DFT results

Dy2Se2S (space group Immm) was studied in r2SCAN+rVV10, where its maximum acousto-optical figure of merit n⁶p²/(ρv³) for longitudinal sound waves equals 40.22 10⁻¹⁵ s³/kg, its maximum n⁷p²/(ρv) for Brillouin scattering equals 1257.8 10⁻⁹ m² s/kg, its pressure coefficient of the mean refractive index equals 25.94 10⁻³ per GPa and its maximum stress-optic coefficient equals 16.31 per TPa.